Calculated properties

Formula; Space group; Case; Functional; Remark; Result
rutile TiO2; P42/mnm; V on Ti's site; r2SCAN with HSE06 band edges; -; "ZPL (h⁺ capture at q = 0) 1.82 eV; structural relaxation energy after a defect of charge 0 captures a hole 0.82 eV; avg. phonon energy (h⁺ capture at q = 0) 77 meV; lower limit on the Huang–Rhys factor for hole capture by a center of charge 0 10.6; classical barrier for nonradiative hole capture in charge state 0 0.31 eV; free-to-bound emission peak (radiative hole capture, initial q = 0) 1.00 eV"
KTaP4O13; P2_12_12_1; point defect H_i; r2SCAN with HSE06 band edges; -; "ZPL (h⁺ capture at q = 0) 3.95 eV; structural relaxation energy after a defect of charge 0 captures a hole 1.05 eV; avg. phonon energy (h⁺ capture at q = 0) 110 meV; lower limit on the Huang–Rhys factor for hole capture by a center of charge 0 9.6; classical barrier for nonradiative hole capture in charge state 0 1.99 eV; free-to-bound emission peak (radiative hole capture, initial q = 0) 2.89 eV"
kesterite copper zinc tin selenide; -; point defect V_Sn; DFT-HSE06; further charges may be stable; "ZPL (h⁺ capture at q = 0) 0.58 eV; structural relaxation energy after a defect of charge 0 captures a hole 0.27 eV; avg. phonon energy (h⁺ capture at q = 0) 15 meV; lower limit on the Huang–Rhys factor for hole capture by a center of charge 0 18.4; classical barrier for nonradiative hole capture in charge state 0 0.09 eV; free-to-bound emission peak (radiative hole capture, initial q = 0) 0.31 eV"
Tb3WO9B; P6_3; point defect Ce_Tb; r2SCAN with HSE06 band edges; further charges may be stable; "ZPL (h⁺ capture at q = 0) 3.01 eV; avg. phonon energy (h⁺ capture at q = 0) 71 meV; free-to-bound emission peak (radiative hole capture, initial q = 0) 2.28 eV"
ullmannite-type IrSbSe; -; point defect N_Se; r2SCAN with HSE06 band edges; -; "zero-phonon line (ZPL) for electron capture at q = 0 1.21 eV; Franck-Condon shift d_FC for capture of an electron by a center of charge 0 0.50 eV; mean energy of the phonons coupled to electron capture by a center of charge 0 26 meV; S (Huang–Rhys, lower bound) for e⁻ capture at q = 0 19.3; classical ΔE_b for nonradiative electron capture at charge 0 0.26 eV; free-to-bound emission peak (radiative electron capture, initial q = 0) 0.72 eV"
chalcopyrite SnMgSb2; -; point defect V_Sn; r2SCAN+rVV10 with HSE06 band edges; further charges may be stable; "ZPL (h⁺ capture at q = -2) 0.86 eV; structural relaxation energy after a defect of charge -2 captures a hole 0.50 eV; avg. phonon energy (h⁺ capture at q = -2) 4 meV; lower limit on the Huang–Rhys factor for hole capture by a center of charge -2 122.6; classical barrier for nonradiative hole capture in charge state -2 0.06 eV"
BaGaBO3F2; P6_3/m; point defect V_F; r2SCAN with HSE06 band edges; -; "ZPL (h⁺ capture at q = -1) 4.79 eV; structural relaxation energy after a defect of charge -1 captures a hole 1.79 eV; avg. phonon energy (h⁺ capture at q = -1) 54 meV; classical barrier for nonradiative hole capture in charge state -1 1.25 eV; free-to-bound emission peak (radiative hole capture, initial q = -1) 3.00 eV; luminescence band width at 300 K for capture of a hole by the defect with charge -1 0.83 eV"
Bi3B5O12; Pnma; point defect N_O, Wyckoff site 4c, atomic coordinates 0.28, 0.25, 0.55; r2SCAN+rVV10 with HSE06 band edges; -; "zero-phonon line (ZPL) for electron capture at q = 0 3.38 eV; Franck-Condon shift d_FC for capture of an electron by a center of charge 0 1.19 eV; mean energy of the phonons coupled to electron capture by a center of charge 0 86 meV; classical ΔE_b for nonradiative electron capture at charge 0 1.00 eV; free-to-bound emission peak (radiative electron capture, initial q = 0) 2.19 eV; emission linewidth at 300 K for electron capture by the 0 charge state 0.78 eV"
Y2(CN2)3 (yttrium cyanamide); R-3c; point defect S_N; r2SCAN with HSE06 band edges; -; "ZPL (h⁺ capture at q = -1) 2.84 eV; structural relaxation energy after a defect of charge -1 captures a hole 1.42 eV; avg. phonon energy (h⁺ capture at q = -1) 37 meV; lower limit on the Huang–Rhys factor for hole capture by a center of charge -1 38.3; classical barrier for nonradiative hole capture in charge state -1 0.35 eV; free-to-bound emission peak (radiative hole capture, initial q = -1) 1.42 eV"
RuYNaH6; F-43m; point defect Y_Ru; r2SCAN with HSE06 band edges; further charges may be stable; "ZPL (h⁺ capture at q = 0) 3.24 eV; structural relaxation energy after a defect of charge 0 captures a hole 0.54 eV; avg. phonon energy (h⁺ capture at q = 0) 48 meV; classical barrier for nonradiative hole capture in charge state 0 3.33 eV; free-to-bound emission peak (radiative hole capture, initial q = 0) 2.69 eV; luminescence band width at 300 K for capture of a hole by the defect with charge 0 0.44 eV"
Si2ON2 (disilicon dinitride oxide); Cmc2_1; point defect Ti_Si; DD-RSH-CAM; -; "ZPL (h⁺ capture at q = -1) 4.80 eV; structural relaxation energy after a defect of charge -1 captures a hole 1.10 eV; avg. phonon energy (h⁺ capture at q = -1) 108 meV; lower limit on the Huang–Rhys factor for hole capture by a center of charge -1 10.3; free-to-bound emission peak (radiative hole capture, initial q = -1) 3.69 eV"
BeCd3Se4; P-43m; point defect F_Se; r2SCAN+rVV10 with HSE06 band edges; -; "zero-phonon line (ZPL) for electron capture at q = 0 1.19 eV; mean energy of the phonons coupled to electron capture by a center of charge 0 21 meV; classical ΔE_b for nonradiative electron capture at charge 0 0.03 eV"
MgAl2SiN4; I-42m; Be on Al's site; r2SCAN with HSE06 band edges; further charges may be stable; "zero-phonon line (ZPL) for electron capture at q = 0 3.26 eV; Franck-Condon shift d_FC for capture of an electron by a center of charge 0 0.75 eV; mean energy of the phonons coupled to electron capture by a center of charge 0 83 meV; S (Huang–Rhys, lower bound) for e⁻ capture at q = 0 9.0; classical ΔE_b for nonradiative electron capture at charge 0 2.12 eV; free-to-bound emission peak (radiative electron capture, initial q = 0) 2.52 eV"
TaLi5O5; C2/m; point defect Ta_Li, Wyckoff 4i, at 0.29 0 0.15 in direct coordinates; r2SCAN with HSE06 band edges; further charges may be stable; "ZPL (h⁺ capture at q = +3) 3.23 eV; structural relaxation energy after a defect of charge +3 captures a hole 1.29 eV; avg. phonon energy (h⁺ capture at q = +3) 64 meV; lower limit on the Huang–Rhys factor for hole capture by a center of charge +3 20.1; classical barrier for nonradiative hole capture in charge state +3 0.74 eV; free-to-bound emission peak (radiative hole capture, initial q = +3) 1.94 eV"
double perovskite WCaSr2O6; P2_1/c; point defect V_Sr; r2SCAN with HSE06 band edges; -; "zero-phonon line (ZPL) for electron capture at q = -1 3.04 eV; Franck-Condon shift d_FC for capture of an electron by a center of charge -1 1.62 eV; mean energy of the phonons coupled to electron capture by a center of charge -1 54 meV; S (Huang–Rhys, lower bound) for e⁻ capture at q = -1 29.9; classical ΔE_b for nonradiative electron capture at charge -1 0.31 eV; free-to-bound emission peak (radiative electron capture, initial q = -1) 1.43 eV"
paratellurite (tellurium(IV) oxide); -; point defect F_O; r2SCAN with HSE06 band edges; -; "ZPL (h⁺ capture at q = -1) 2.61 eV; structural relaxation energy after a defect of charge -1 captures a hole 0.89 eV; avg. phonon energy (h⁺ capture at q = -1) 49 meV; lower limit on the Huang–Rhys factor for hole capture by a center of charge -1 18.3; classical barrier for nonradiative hole capture in charge state -1 0.82 eV; free-to-bound emission peak (radiative hole capture, initial q = -1) 1.72 eV"
ordered Hf0.5Zr0.5O2; P2_1; point defect S_O, at (0.43, 0.14, 0.37), Wyckoff 2a; DD-RSH-CAM; further charges may be stable; "ZPL (h⁺ capture at q = -1) 5.99 eV; structural relaxation energy after a defect of charge -1 captures a hole 0.71 eV; avg. phonon energy (h⁺ capture at q = -1) 69 meV; lower limit on the Huang–Rhys factor for hole capture by a center of charge -1 10.3; classical barrier for nonradiative hole capture in charge state -1 9.85 eV; free-to-bound emission peak (radiative hole capture, initial q = -1) 5.28 eV"
Ca2ZrTiSi2O10; P-1; Nb on Ti's site; r2SCAN with HSE06 band edges; further charges may be stable; "ZPL (h⁺ capture at q = 0) 3.94 eV; structural relaxation energy after a defect of charge 0 captures a hole 1.00 eV; avg. phonon energy (h⁺ capture at q = 0) 87 meV; lower limit on the Huang–Rhys factor for hole capture by a center of charge 0 11.5; free-to-bound emission peak (radiative hole capture, initial q = 0) 2.94 eV"
ZrO2; P42/nmc; interstitial Pd; DD-RSH-CAM; further charges may be stable; "ZPL (h⁺ capture at q = +1) 3.42 eV; avg. phonon energy (h⁺ capture at q = +1) 55 meV; luminescence band width at 300 K for capture of a hole by the defect with charge +1 0.79 eV"
monoclinic hafnium(IV) oxide; -; point defect Ti_Hf; r2SCAN with HSE06 band edges; further charges may be stable; "ZPL (h⁺ capture at q = -1) 3.93 eV; structural relaxation energy after a defect of charge -1 captures a hole 0.89 eV; avg. phonon energy (h⁺ capture at q = -1) 72 meV; lower limit on the Huang–Rhys factor for hole capture by a center of charge -1 12.4; classical barrier for nonradiative hole capture in charge state -1 2.57 eV; free-to-bound emission peak (radiative hole capture, initial q = -1) 3.04 eV"
beta-trisilicon tetranitride; -; point defect Ag_Si; DD-RSH-CAM; -; "ZPL (h⁺ capture at q = -3) 3.84 eV; structural relaxation energy after a defect of charge -3 captures a hole 0.82 eV; avg. phonon energy (h⁺ capture at q = -3) 88 meV; lower limit on the Huang–Rhys factor for hole capture by a center of charge -3 9.3; classical barrier for nonradiative hole capture in charge state -3 2.79 eV; free-to-bound emission peak (radiative hole capture, initial q = -3) 3.02 eV"
ordered ZnSe0.25S0.75; R3m; point defect S_Zn, at (0, 0, 0.5), Wyckoff 3a; r2SCAN with HSE06 band edges; further charges may be stable; "ZPL (h⁺ capture at q = -1) 1.46 eV; classical barrier for nonradiative hole capture in charge state -1 0.08 eV"
two-layer pseudowollastonite (CaSiO3); C2/c; Li on Ca's site, site 8f at 0.09 0.24 0.5; r2SCAN with HSE06 band edges; further charges may be stable; "zero-phonon line (ZPL) for electron capture at q = 0 4.69 eV; Franck-Condon shift d_FC for capture of an electron by a center of charge 0 1.65 eV; mean energy of the phonons coupled to electron capture by a center of charge 0 72 meV; classical ΔE_b for nonradiative electron capture at charge 0 1.40 eV; free-to-bound emission peak (radiative electron capture, initial q = 0) 3.04 eV; emission linewidth at 300 K for electron capture by the 0 charge state 0.86 eV"
RuMo2Se4; P-1; F on Se's site, site 2i at 0.28 0.79 0.78; r2SCAN with HSE06 band edges; further charges may be stable; "ZPL (h⁺ capture at q = 0) 0.65 eV; structural relaxation energy after a defect of charge 0 captures a hole 0.27 eV; avg. phonon energy (h⁺ capture at q = 0) 17 meV; lower limit on the Huang–Rhys factor for hole capture by a center of charge 0 16.1; classical barrier for nonradiative hole capture in charge state 0 0.13 eV; free-to-bound emission peak (radiative hole capture, initial q = 0) 0.38 eV"